| formula | symmetry | method | result |
|---|---|---|---|
| Ag3In5 | P63/mcm | r²SCAN | 4d-projected electron count per Ag site in the occupied bands 9.8; centre of gravity of the occupied Ag 4d states with respect to the Fermi energy -5.27 eV; 5s-projected electron count per In site in the occupied bands 1.4; centre of gravity of the occupied In 5s states with respect to the Fermi energy -4.91 eV; 5p-projected electron count per In site in the occupied bands 2.0; centre of gravity of the occupied In 5p states with respect to the Fermi energy -3.60 eV |
| Ca₂BiH (calcium bismuth hydride) | P4/nmm | r²SCAN | 6s-projected electron count per Bi site in the occupied bands 1.8; normalized first moment of the occupied Bi 6s projected density of states about the VBM -10.24 eV; 6p-projected electron count per Bi site in the occupied bands 4.9; normalized first moment of the occupied Bi 6p projected density of states about the VBM -1.60 eV; 1s-projected electron count per H site in the occupied bands 1.6; normalized first moment of the occupied H 1s projected density of states about the VBM -4.56 eV |
| BaLa₂NbN₄ (barium lanthanum niobium nitride) | Cmcm | r²SCAN | 5p-projected electron count per Ba site in the occupied bands 5.9; centre of gravity of the occupied Ba 5p states with respect to the Fermi energy -14.52 eV; 5d-projected electron count per La site in the occupied bands 1.6; centre of gravity of the occupied La 5d states with respect to the Fermi energy -3.20 eV; 4f-projected electron count per La site in the occupied bands 0.2; centre of gravity of the occupied La 4f states with respect to the Fermi energy -3.00 eV |
| Se₂O₅ | P2₁/c | r²SCAN+rVV10 | 4p-projected electron count per Se site in the occupied bands 1.8; normalized first moment of the occupied Se 4p projected density of states about the VBM -4.88 eV; 2p-projected electron count per O site in the occupied bands 4.7; normalized first moment of the occupied O 2p projected density of states about the VBM -2.31 eV |
| Ba₂V₂O₇ (barium vanadium oxide) | P1̄ | r²SCAN | 5p-projected electron count per Ba site in the occupied bands 5.9; normalized first moment of the occupied Ba 5p projected density of states about the VBM -9.83 eV; 3d-projected electron count per V site in the occupied bands 3.0; normalized first moment of the occupied V 3d projected density of states about the VBM -2.71 eV; 2p-projected electron count per O site in the occupied bands 4.9; normalized first moment of the occupied O 2p projected density of states about the VBM -1.71 eV |
| TlAgCeF6 | P-31c | r²SCAN | 6s-projected electron count per Tl site in the occupied bands 1.9; normalized first moment of the occupied Tl 6s projected density of states about the VBM -2.27 eV; 6p-projected electron count per Tl site in the occupied bands 0.3; normalized first moment of the occupied Tl 6p projected density of states about the VBM -3.81 eV; 4d-projected electron count per Ag site in the occupied bands 9.9; normalized first moment of the occupied Ag 4d projected density of states about the VBM -0.63 eV |
| C₁₂H₁₂Cl₄N₂O₂Pu | P1̄ | r²SCAN+rVV10 | 3p-projected electron count per Cl site in the occupied bands 5.5; normalized first moment of the occupied Cl 3p projected density of states about the VBM -1.17 eV |
| Sc3TiCu4 | P4/mmm | r²SCAN | 3d-projected electron count per Sc site in the occupied bands 2.0; centre of gravity of the occupied Sc 3d states with respect to the Fermi energy -1.91 eV; 3d-projected electron count per Ti site in the occupied bands 3.0; centre of gravity of the occupied Ti 3d states with respect to the Fermi energy -1.58 eV; 3d-projected electron count per Cu site in the occupied bands 9.7; centre of gravity of the occupied Cu 3d states with respect to the Fermi energy -3.39 eV |
| Y4Pd15In | P4/mmm | r²SCAN | 5p-projected electron count per In site in the occupied bands 1.8; centre of gravity of the occupied In 5p states with respect to the Fermi energy -3.66 eV |
| intermetallic LaY₂Ag₂ | Cmcm | r²SCAN | 5d-projected electron count per La site in the occupied bands 2.4; centre of gravity of the occupied La 5d states with respect to the Fermi energy -1.48 eV; 4f-projected electron count per La site in the occupied bands 0.1; centre of gravity of the occupied La 4f states with respect to the Fermi energy -1.25 eV; 4d-projected electron count per Y site in the occupied bands 2.1; centre of gravity of the occupied Y 4d states with respect to the Fermi energy -1.28 eV |
| SnHg₃Se₂F₆ | C2/m | r²SCAN | 5d-projected electron count per Hg site in the occupied bands 9.9; normalized first moment of the occupied Hg 5d projected density of states about the VBM -4.86 eV; 5s-projected electron count per Sn site in the occupied bands 0.5; normalized first moment of the occupied Sn 5s projected density of states about the VBM -6.30 eV; 5p-projected electron count per Sn site in the occupied bands 0.7; normalized first moment of the occupied Sn 5p projected density of states about the VBM -3.81 eV |
| Ti₃GaC (titanium gallium carbide) | P2/m | r²SCAN | 2p-projected electron count per C site in the occupied bands 3.4; centre of gravity of the occupied C 2p states with respect to the Fermi energy -3.82 eV |